Simulation summary

## Fd-3m LaRu2(100) on Fm-3m SrTe(100)
r2SCAN+rVV10 with HSE06 band edges results
remark: this method failed a lab check: a barrier's change between two metals on one substrate
Schottky barrier Φn: 0.47 eV
Schottky barrier Φp: 1.73 eV

## TaSe2/1L SnS2
r2SCAN+rVV10 with HSE06 band edges results
remark: this method failed a lab check: a barrier's change between two contacts, against spectra
Schottky barrier Φn: 0.621 eV
Schottky barrier Φp: 1.842 eV

## Bi on BeTe (001)
r2SCAN with HSE06 band edges results
remark: this method failed a lab check: a barrier's change between two contacts on one III–V crystal; this method failed a lab check: a barrier's change between two nitrides or other such compounds on Si or Ge
Schottky barrier Φn: 2.01 eV
Schottky barrier Φp: 0.40 eV

## RuGa on α-Ga2O3(0001)
r2SCAN with HSE06 band edges results
remark: this method failed its lab check
Schottky barrier Φn: 0.84 eV
Schottky barrier Φp: 3.79 eV

## LaNi3 on InAlAs2 (001)
r2SCAN with HSE06 band edges results
remark: this method failed its lab check
Schottky barrier Φn: 0.13 eV
Schottky barrier Φp: 1.23 eV

## ScH2 on GaN (0001)
r2SCAN with HSE06 band edges results
remark: this method failed its lab check
Schottky barrier Φn: 0.50 eV
Schottky barrier Φp: 2.65 eV

## Ge3N4 (10-10) with a ScAl3 (100) overlayer, coincidence cell 2
r2SCAN+rVV10 with HSE06 band edges results
remark: this method failed a lab check: a barrier's change between two metals on one substrate
Schottky barrier Φn: 1.51 eV
Schottky barrier Φp: 2.32 eV

## TiAl3 on AlP(110)
r2SCAN with HSE06 band edges results
remark: this method failed its lab check
Schottky barrier Φn: 0.61 eV
Schottky barrier Φp: 1.65 eV

## α-FeSi2 on β-Ga2O3 (100)
r2SCAN with HSE06 band edges results
remark: this method failed its lab check
Schottky barrier Φn: 0.12 eV
Schottky barrier Φp: 4.07 eV

## LaGaO3 (001) with a Rh (110) overlayer
r2SCAN+rVV10 with HSE06 band edges results
remark: this method failed a lab check: a barrier's change between two metals on one substrate
Schottky barrier Φn: 2.42 eV
Schottky barrier Φp: 3.08 eV

## ZrVSi on diamond (110)
r2SCAN with HSE06 band edges results
remark: this method failed its lab check
Schottky barrier Φn: 4.04 eV
Schottky barrier Φp: 1.25 eV

## 4H SiC (10-10) with a W2C (010) overlayer
r2SCAN+rVV10 with HSE06 band edges results
remark: this method failed a lab check: a barrier's change between two metals on one substrate
Schottky barrier Φn: 1.90 eV
Schottky barrier Φp: 1.25 eV

## IrTe2 on SiGe (110)
r2SCAN with HSE06 band edges results
remark: this method failed its lab check
Schottky barrier Φn: 0.84 eV
Schottky barrier Φp: 0.20 eV

## W on Cd2SeTe (110)
r2SCAN with HSE06 band edges results
remark: this method failed a lab check: a barrier's change between two contacts on one III–V crystal; this method failed a lab check: a barrier's change between two nitrides or other such compounds on Si or Ge
Schottky barrier Φn: -0.60 eV
Schottky barrier Φp: 1.70 eV

## a-Si2Sm2O7 gate dielectric on GaN
r2SCAN with hybrid band edges results
remark: a learned potential made the glass; this method failed a lab check: barrier for electrons; 4f levels left out
conduction-band offset (Si2Sm2O7 minus GaN): 2.65 eV

## LaSi2 on AlP (001)
r2SCAN with HSE06 band edges results
remark: this method failed a lab check: a barrier's change between two contacts on one III–V crystal; this method failed a lab check: a barrier's change between two nitrides or other such compounds on Si or Ge
Schottky barrier Φn: 0.816 eV
Schottky barrier Φp: 1.44 eV

## a-Al0.5Zr0.5O1.07N0.46 gate dielectric on GaN
r2SCAN with hybrid band edges results
remark: a learned potential made the glass; this method failed a lab check: barrier for electrons
conduction-band offset (Al0.5Zr0.5O1.07N0.46 minus GaN): 1.13 eV

## R-3m As(0001) on P-4m2 AlGaAs2(100) [zincblende (110)]
r2SCAN+rVV10 with HSE06 band edges results
remark: this method failed a lab check: a barrier's change between two metals on one substrate
Schottky barrier Φn: 0.75 eV
Schottky barrier Φp: 1.00 eV

## BaAgSb (10-10) with a W5Si3 (100) overlayer
r2SCAN+rVV10 with HSE06 band edges results
remark: this method failed a lab check: a barrier's change between two metals on one substrate
Schottky barrier Φn: 0.261 eV
Schottky barrier Φp: 0.0937 eV

## Zn2V2O7 (110) with an Ag (111) overlayer
r2SCAN+rVV10 with HSE06 band edges results
remark: this method failed a lab check: a barrier's change between two metals on one substrate
Schottky barrier Φn: 0.393 eV
Schottky barrier Φp: 3.06 eV

## a-AlDyO3 gate dielectric on GaN
r2SCAN with hybrid band edges results
remark: a learned potential made the glass; this method failed a lab check: barrier for electrons; 4f levels left out
conduction-band offset (AlDyO3 minus GaN): 1.725 eV

## amorphous Ti0.9Er0.1O1.95 on Si
r2SCAN with hybrid band edges results
remark: a learned potential made the glass; this method failed its lab check; 4f levels left out
conduction-band offset (Ti0.9Er0.1O1.95 minus Si): 0.252 eV
valence-band offset (Si minus Ti0.9Er0.1O1.95): 3.50 eV

## CoAl (110)/Sr-terminated SrHfO3 (101) (orthorhombic perovskite structure) stack
r2SCAN+rVV10 with HSE06 band edges results
Schottky barrier Φn: 2.13 eV

## monolayer phosphorene on Tl(0001)
r2SCAN+rVV10 with HSE06 band edges results
remark: this method failed a lab check: a barrier's change between two contacts, against spectra
Schottky barrier Φn: 0.290 eV
Schottky barrier Φp: 1.23 eV

## Hf2Si on Si (110), with segregated Y
r2SCAN with HSE06 band edges results
remark: this method failed its lab check
Schottky barrier Φn: 0.31 eV
Schottky barrier Φp: 0.81 eV

## TaON (11-1) with a Ta (100) overlayer
r2SCAN+rVV10 with HSE06 band edges results
remark: this method failed a lab check: a barrier's change between two metals on one substrate
Schottky barrier Φn: 0.38 eV
Schottky barrier Φp: 2.70 eV

## RbLuS2 (0001) with a Pd3Te2 (110) overlayer
r2SCAN+rVV10 with HSE06 band edges results
remark: this method failed a lab check: a barrier's change between two metals on one substrate
Schottky barrier Φn: 2.99 eV
Schottky barrier Φp: 0.25 eV

## Cu2ZnSnSe4 (001) with a WC (10-10) overlayer, coincidence cell 3
r2SCAN+rVV10 with HSE06 band edges results
remark: this method failed a lab check: a barrier's change between two metals on one substrate
Schottky barrier Φn: 0.356 eV
Schottky barrier Φp: 0.408 eV

## PdSn3 on Ge (110)
r2SCAN with HSE06 band edges results
remark: this method failed its lab check
Schottky barrier Φn: 0.70 eV
Schottky barrier Φp: -0.05 eV

## P213 CoSi(100) on Ia-3 Lu2O3(100)
r2SCAN+rVV10 with HSE06 band edges results
remark: this method failed a lab check: a barrier's change between two metals on one substrate
Schottky barrier Φn: 2.20 eV
Schottky barrier Φp: 3.51 eV

## AlGaAs2 (112) [zincblende (110)] with a Cr5B3 (101) overlayer
r2SCAN+rVV10 with HSE06 band edges results
remark: this method failed a lab check: a barrier's change between two metals on one substrate
Schottky barrier Φn: 0.945 eV
Schottky barrier Φp: 0.805 eV

## Rh2Si on InGaAs2 (110)
r2SCAN with HSE06 band edges results
remark: this method failed a lab check: a barrier's change between two contacts on one III–V crystal; this method failed a lab check: a barrier's change between two nitrides or other such compounds on Si or Ge
Schottky barrier Φn: -0.203 eV
Schottky barrier Φp: 0.722 eV